Calculated properties

- Mg-Au-In compound Mg₅AuIn₄ (space group P4/mmm): r²SCAN interband imaginary permittivity ε″ at 3 eV 6.0, interband imaginary permittivity ε″ at 5 eV 1.3
- Ti-Pt compound Ti₃Pt₄ (space group R3̄): r²SCAN interband imaginary permittivity ε″ at 0.5 eV 78, interband imaginary permittivity ε″ at 0.75 eV 53, interband imaginary permittivity ε″ at 1 eV 40, interband imaginary permittivity ε″ at 1.25 eV 39, interband imaginary permittivity ε″ at 1.5 eV 30, interband imaginary permittivity ε″ at 2 eV 23
- Y-Al-Sn compound Y₂AlSn (space group P2₁/m): r²SCAN interband imaginary permittivity ε″ at 3 eV 12, interband imaginary permittivity ε″ at 5 eV 11
- ordered Zr₀.₅Ti₂.₅Zn₂ (space group P4/mmm): r²SCAN interband imaginary permittivity ε″ at 3 eV 11, interband imaginary permittivity ε″ at 5 eV 5.3
- Ca-Au-Zn compound CaAu₅Zn (space group I4̄m2): r²SCAN interband imaginary permittivity ε″ at 3 eV 6.7, interband imaginary permittivity ε″ at 5 eV 5.6
- MgTiPd2Ga2 (space group P-3m1): r²SCAN interband imaginary permittivity ε″ at 3 eV 14, interband imaginary permittivity ε″ at 5 eV 7.1
- bismuth scandium nitride BiSc₃N₂ (space group P6₃/mmc): r²SCAN interband imaginary permittivity ε″ at 3 eV 5.4, interband imaginary permittivity ε″ at 5 eV 11
- Ba-Ca-Ag-Zn compound BaCaAgZn (space group F4̄3m): r²SCAN interband imaginary permittivity ε″ at 3 eV 7.4, interband imaginary permittivity ε″ at 5 eV 3.4
- Sc2PdZn6 (space group C2/m): r²SCAN interband imaginary permittivity ε″ at 0.5 eV 86, interband imaginary permittivity ε″ at 0.75 eV 72, interband imaginary permittivity ε″ at 1 eV 47, interband imaginary permittivity ε″ at 1.25 eV 33, interband imaginary permittivity ε″ at 1.5 eV 23, interband imaginary permittivity ε″ at 2 eV 15
- Zr-Pt-Au-In compound ZrPtAuIn (space group F4̄3m): r²SCAN interband imaginary permittivity ε″ at 3 eV 12, interband imaginary permittivity ε″ at 5 eV 13
- Sr-Mg-In compound Sr₆Mg₅In (space group Cmmm): r²SCAN interband imaginary permittivity ε″ at 3 eV 5.1, interband imaginary permittivity ε″ at 5 eV 1.5
- Mg-Ni-Zn compound MgNi₃Zn₄ (space group P4/mmm): r²SCAN interband imaginary permittivity ε″ at 3 eV 14, interband imaginary permittivity ε″ at 5 eV 7.1